Computed values

Q: What does BLYP give for alpha-Sn (space group Fd-3m)?
A: The TO(Γ) frequency is 158 cm-1 and the longitudinal-optical (LO) phonon frequency at the Brillouin zone center is 158 cm-1.
In experiments on it, the zone-centre TO phonon is 6 THz (α, 90 K, inelastic neutron scattering) and the zone-centre LO phonon is 6 THz (α, 90 K, inelastic neutron scattering).

Q: What does r2SCAN with HSE06 band edges give for substitutional aluminum on the zinc site in monoclinic Zn2Ge2AsP3 (space group C2) (in the growth that favours it most)?
A: The formation energy in the +1 charge state with the Fermi level at the valence band maximum is -0.34 eV and the formation energy in the 0 charge state with the Fermi level at the valence band maximum is 1.42 eV.